First-principles data

Within r2SCAN+rVV10 with HSE06 band edges, C at the P position in GeP2 (Pbam, orthorhombic) (site 4h at 0.05 0.9 0.5) is found to have a number of unpaired electrons per defect of charge 0 of 1 and a number of unpaired electrons per defect of charge -1 of 0.00.
YCu6Si2 (P4/mmm, tetragonal) was studied in DFT-r2SCAN, where its shear modulus μ equals 61 GPa and its Young's modulus equals 160 GPa.
H at the O position (2-fold site) in ZnMoO4 (P2/c, monoclinic) (1 in 16) was studied in DFT-HSE06 (remark: doubtful: two programs disagree under PBEsol), where its largest atomic spin magnetic moment equals 0.497 Bohr magnetons.
Within PET-OMAD-S (machine-learned potential), Ga5As4Sb (Imm2, orthorhombic) is found to have a frequency of the lowest Γ-point optical mode (negative values denote imaginary frequencies) of 55.37 cm-1.
Within DFT-r2SCAN, HgCdSeS (22-3) (Cc, monoclinic) is found to have a surface energy per unit area of 0.31 J/m².
TiV2MoO6 (R3) was studied in r2SCAN+U shifted to the HSE06 gap, where its calculated blueshift of the absorption onset from the bandgap equals 0.26 eV, its direct absorption onset at α = 10 μm⁻¹ equals 1.86 eV, its direct absorption coefficient at 589 nm equals 23 per μm and its theoretical maximum power conversion efficiency of a 0.5 μm thick solar cell from direct absorption equals 21.4 %.
Within DFT-r2SCAN, KIn2F8 (C2/m) is found to have a saturation magnetization of 0.081 T.
TaPdS2 (P-6m2, hexagonal) was studied in DFT-PBEsol, where its volumetric mass density equals 8.504 g/cm3, its average distance from each atom to its closest neighbor equals 2.313 Å, its lattice parameter a equals 3.203 Å, its c equals 7.724 Å and its mean bond length between the Ta site and its 6 nearest neighbours equals 2.440 Å.
Within r2SCAN with HSE06 band edges, a F interstitial in SrSc2F8 (C2/m, monoclinic) is found to have a (+/0) CTL above the VBM of 1.19 eV, a (+/0) CTL below the CBM of 6.91 eV, a (0/-) CTL above the VBM of 2.18 eV and a (0/-) CTL below the CBM of 5.93 eV.
C5H3NOS (P21/c) was studied in r2SCAN+rVV10, where its electron effective mass m_e* along the b direction equals 2.4 m_e, its electron effective mass at 13° from the a axis equals 11 m_e and its effective electron mass at 13° to the ab-plane normal equals 27 m_e.
EuY2O4I (P4/mmm, tetragonal) (on the lattice of EuSb2O4I) was studied in DFT-r2SCAN, where its net spin moment equals 0.75 μB per atom.
Within r2SCAN+rVV10, ScTaS4 (C2/m, monoclinic) is found to have an energy cost of exfoliation per unit area (ΔE_exf) of 19.3 meV/Å², an E_exfol/atom of 71 meV atom⁻¹, an exfoliation energy E_exf referenced to a more stable stacking sequence of 19.7 meV/Å² and an ionization potential (IP) of the isolated layer of 6.39 eV.
Within DFT-r2SCAN, Ta2Ni9Cu (P4/mmm, tetragonal) is found to have a plasma frequency of 2.53 eV, a r.m.s. Fermi speed of 2.43 ×10⁵ m/s, a figure of merit ρ_0λ of 24.4 ×10⁻¹⁶ Ω m², a minimum plasma energy ħω_p of 2.10 eV, a maximum plasma energy ħω_p of 2.72 eV and a resistivity × MFP along the best axis of 21.1 ×10⁻¹⁶ Ω m².
Within r2SCAN+SOC, TaMoSi (010) (Ima2, orthorhombic) (6.0 Å film) is found to have an electron work function of 4.01 eV.
TlNpO4 (C2/c, monoclinic) was studied in DFT-r2SCAN, where its n(Np 5f) per atom summed over filled states equals 3.6, its occupied Np 5f band center relative to the valence band maximum equals -1.90 eV, its n(O 2p) per atom summed over filled states equals 4.4 and its occupied O 2p band center relative to the valence band maximum equals -2.28 eV.
SrTaF7 (001) (P2_1/m, monoclinic) (terminated by a half layer of F, with a half layer of F and TaF2 beneath) was studied in DFT-r2SCAN, where its surface energy per unit area equals 0.45 J/m².